Simulation summary

[r²SCAN] LiNdGe2 in Pnma: reflectance dip wavelength = 690 nm, reflectivity at the dip wavelength = 44 %
[r²SCAN] Sc2YSe3 in Immm: reflectance dip wavelength = 410 nm, reflectivity at the dip wavelength = 6 %
[r²SCAN] AlCa4P in P2/c: reflectance dip wavelength = 460 nm, reflectivity at the dip wavelength = 26 %
[r²SCAN] Rh2HfSc in P4/mmm: reflectance dip wavelength = 490 nm, reflectivity at the dip wavelength = 32 %
[r²SCAN] LaPd4In2Sn in R-3m: reflectance dip wavelength = 420 nm, reflectivity at the dip wavelength = 39 %
[r²SCAN] Pt2Sc2La in I4/mmm: reflectance dip wavelength = 390 nm, reflectivity at the dip wavelength = 32 %
[r²SCAN] ZnIr2Hf3 in Cmmm: reflectance dip wavelength = 440 nm, reflectivity at the dip wavelength = 40 %
[r²SCAN] In4Eu in C2/m: reflectance dip wavelength = 740 nm, reflectivity at the dip wavelength = 61 %
[r²SCAN] Al3AgLa in Cmcm: reflectance dip wavelength = 460 nm, reflectivity at the dip wavelength = 52 %
[r²SCAN] AuY in Pnma: reflectance dip wavelength = 400 nm, reflectivity at the dip wavelength = 33 %
[r²SCAN] Rh4TbB4 in P42/nmc: reflectance dip wavelength = 510 nm, reflectivity at the dip wavelength = 49 %
[r²SCAN] ZnCu4S4 in I-42m: reflectance dip wavelength = 650 nm, reflectivity at the dip wavelength = 1 %
[r²SCAN] L12 Rh3Nb: reflectance dip wavelength = 560 nm, reflectivity at the dip wavelength = 62 %
[r²SCAN] Zr2MgYN in P4/mmm: reflectance dip wavelength = 440 nm, reflectivity at the dip wavelength = 44 %
[r²SCAN] La2Pd3CuZn4 in P-4m2: reflectance dip wavelength = 410 nm, reflectivity at the dip wavelength = 44 %
[r²SCAN] Ru2CoLa2 in Immm: reflectance dip wavelength = 530 nm, reflectivity at the dip wavelength = 55 %
[r²SCAN] Sn4RuNiCa2 in Amm2: reflectance dip wavelength = 640 nm, reflectivity at the dip wavelength = 44 %
[r²SCAN] Sn3Mg in Pm-3m: reflectance dip wavelength = 510 nm, reflectivity at the dip wavelength = 79 %
[r2SCAN+rVV10] HfTeSe in P3m1: reflectance dip wavelength = 410 nm, reflectivity at the dip wavelength = 20 %
[r²SCAN] Al4AuLaGe2 in R-3m: reflectance dip wavelength = 400 nm, reflectivity at the dip wavelength = 45 %
[r²SCAN] HfTa2Nb2 in R-3m: reflectance dip wavelength = 520 nm, reflectivity at the dip wavelength = 42 %
[r²SCAN] AlCuCoSc in F-43m: reflectance dip wavelength = 710 nm, reflectivity at the dip wavelength = 51 %
[r²SCAN] Fe6NiRh in Cmmm: reflectance dip wavelength = 390 nm, reflectivity at the dip wavelength = 53 %
[r²SCAN] La2PtAu3 in Pmm2: reflectance dip wavelength = 550 nm, reflectivity at the dip wavelength = 35 %